r2SCAN+rVV10 gives Na2CuSbS4 (I-42m, tetragonal) a volume of the unit cell (16 atoms) of 382.1 Å³ and a volume per atom of 23.88 Å³.
PBEsol gives Ba2Cu2PAs (P-6m2, hexagonal) a conventional cell volume (6 atoms) of 140.1 Å³.